Formula & Space group & Case & Method & Gadolinium isomer shift δ$_{IS}$ (rel. to source in SmPd$_3$ matrix) [mm/s] & Nuclear quadrupole coupling constant of gadolinium [mm/s] & Electric field gradient V$_{zz}$ at Gd [×10²¹ V/m²] & Electric field gradient asymmetry η at the gadolinium nucleus \\
\hline
GdPuO4 & I41/amd & 155Gd Mössbauer spectrum & DFT (r2SCAN) & 0.53 & 1.72 & 3.91 & 0.00 \\
GdYS3 & Pnma & 155Gd Mössbauer spectrum & DFT (r2SCAN) & 0.61 & -4.22 & -9.59 & 0.26 \\
GdOF & P4/nmm & 155Gd Mössbauer spectrum & DFT (r2SCAN) & 0.55 & 3.07 & 6.98 & 0.00 \\